{"formula": "rhombohedral BN4PSi", "sg": "R3", "case": "(10-10) biaxial strain, ε = +1.5%", "xc": "PET-MAD-S 1.6+D3(BJ) (machine-learned potential)", "volume [Å^3/atom]": 11.9}
{"formula": "Cr3SnS8", "sg": "R-3m", "xc": "r²SCAN + SOC", "m_L(Sn) with spins along the c direction [μB]": -0.001, "m_orb(Sn) for M ∥ a [μB]": -0.002}
{"formula": "Sr3Pd2Au9", "sg": "Immm", "xc": "r2SCAN", "nearest-neighbour spacing d(Au–Au) [Å]": 2.73, "closest Pd–Au contact distance [Å]": 2.81, "closest Sr–Pd contact distance [Å]": 3.15, "closest Sr–Au contact distance [Å]": 3.24}
{"formula": "tetragonal Fe3O12Sr4W", "sg": "P4/mmm", "xc": "r²SCAN+U", "energy above the convex hull [meV per atom]": 3, "ρ_calc [g/cc]": 6.13}
{"formula": "NaMnAm3Ti3O12", "sg": "P1", "xc": "r²SCAN+U", "volume [Å^3/atom]": 11.8}
{"formula": "tetragonal B2GeRh5Zn2", "sg": "P4/mbm", "xc": "r2SCAN", "electron occupation of the 4d subshell per rhodium atom": 8.4, "E_F-referenced center of mass of the occupied Rh 4d partial DOS [eV]": -3.27, "electron occupation of the 3d subshell per zinc atom": 10, "E_F-referenced center of mass of the occupied Zn 3d partial DOS [eV]": -7.52, "electron occupation of the 4s subshell per germanium atom": 1.3, "E_F-referenced center of mass of the occupied Ge 4s partial DOS [eV]": -10.22}
{"formula": "CuAu-ordered CuInS2", "sg": "P-4m2", "case": "In_i defect", "xc": "r²SCAN with HSE06 band edges", "remark": "further charges may be stable", "(+1/0) defect level above the top of the valence band [eV]": 1.11, "(+1/0) defect level below the bottom of the conduction band [eV]": 0.01}
{"formula": "Sr3MoS6", "sg": "C2/m", "xc": "r2SCAN", "formation energy [eV atom⁻¹]": -1.47}